First-principles data

With r²SCAN+rVV10 with HSE06 band edges, we obtain for C2/m As2Te3(100) on P4/nmm LaCuOS(001) a valence band offset of the film with respect to the substrate of -0.01 eV and a conduction band offset of the film with respect to the substrate of -2.20 eV.
Calculations on cubic boron arsenide (111)B on indium monoselenide (0001) (P63/mmc) with r²SCAN+rVV10 with HSE06 band edges yield a valence band offset of the film with respect to the substrate of 0.46 eV and a conduction band offset of the film with respect to the substrate of 1.09 eV.